Computed values

Crystal	Symmetry	Method	Result
HfPd₅P	P4/mmm, No. 123	r²SCAN	lightness (L*) 81; CIELAB a* (+ red, − green) -4; b* 6; C* value in CIELAB color space 7
CoNi₂Al₃	P4/mmm, No. 123	r²SCAN	lightness (L*) 68; CIELAB a* (+ red, − green) 3; b* -4; C* value in CIELAB color space 5
CeCrOS2	C2/m	r²SCAN	lightness (L*) 61; CIELAB a* (+ red, − green) 1; b* 2; C* value in CIELAB color space 2
NiRuIr	Imm2	r²SCAN	lightness (L*) 90; CIELAB a* (+ red, − green) 0.00; b* 1; C* value in CIELAB color space 1
Zr₁₀IrSb₅	I422, No. 97	r²SCAN	lightness (L*) 74; CIELAB a* (+ red, − green) 5; b* 7; C* value in CIELAB color space 8
Mo₃Al₂Ge₄	C2, No. 5	r²SCAN	lightness (L*) 76; CIELAB a* (+ red, − green) -1; b* -1; C* value in CIELAB color space 1
Y₃Sc₂S₇	Cm, No. 8	r²SCAN	lightness (L*) 49; CIELAB a* (+ red, − green) -2; b* -9; C* value in CIELAB color space 9
TiNbMn	I4mm, No. 107	r²SCAN	lightness (L*) 83; CIELAB a* (+ red, − green) -1; b* 0.00; C* value in CIELAB color space 1
MgVPd₂	P4/mmm, No. 123	r²SCAN	lightness (L*) 83; CIELAB a* (+ red, − green) -1; b* 4; C* value in CIELAB color space 4
Sc₆Ir₅Al	Immm, No. 71	r²SCAN	lightness (L*) 74; CIELAB a* (+ red, − green) 7; b* 16; C* value in CIELAB color space 17
SrPd₃Ag₂	P6/mmm, No. 191	r²SCAN	lightness (L*) 79; CIELAB a* (+ red, − green) 1; b* 2; C* value in CIELAB color space 2
BaSrZn	I4mm	r²SCAN	lightness (L*) 83; CIELAB a* (+ red, − green) -1; b* 14; C* value in CIELAB color space 14
Zr₆CuGa₂	P-62m, No. 189	r²SCAN	lightness (L*) 80; CIELAB a* (+ red, − green) -2; b* 7; C* value in CIELAB color space 7
pyrochlore Bi₂Ir₂O₇	-	r²SCAN	lightness (L*) 42; b* -20; C* value in CIELAB color space 20
NiPt₂	P-3m1, No. 164	r²SCAN	lightness (L*) 87; CIELAB a* (+ red, − green) 0.00; b* 3; C* value in CIELAB color space 3
La2PtAu3Ge4	P-4m2	r²SCAN	lightness (L*) 78; CIELAB a* (+ red, − green) 1; b* 3; C* value in CIELAB color space 3
HfPd₃	Pm-3m, No. 221	r²SCAN	lightness (L*) 82; CIELAB a* (+ red, − green) -3; b* -3; C* value in CIELAB color space 4
BaNiSi	Cmce	r²SCAN	lightness (L*) 73; CIELAB a* (+ red, − green) 1; b* 11; C* value in CIELAB color space 11
Sm2Ru3Ge5	Ibam	r²SCAN	lightness (L*) 73; CIELAB a* (+ red, − green) -2; b* 2; C* value in CIELAB color space 3
Ca2AgAu3Ge4	P-4m2	r²SCAN	lightness (L*) 75; CIELAB a* (+ red, − green) 10; b* 9; C* value in CIELAB color space 14
perovskite LiEuH₃	-	r²SCAN	lightness (L*) 48; CIELAB a* (+ red, − green) 2; b* 6; C* value in CIELAB color space 7
LaRuPN	P4/nmm, No. 129	r²SCAN	lightness (L*) 65; CIELAB a* (+ red, − green) -2; b* 0.00; C* value in CIELAB color space 2
Zr₂CN	C2/c, No. 15	r²SCAN	lightness (L*) 55; CIELAB a* (+ red, − green) 18; b* 4; C* value in CIELAB color space 19
NiAgAs₂	P-3m1, No. 164	r²SCAN	lightness (L*) 83; CIELAB a* (+ red, − green) -1; b* 6; C* value in CIELAB color space 6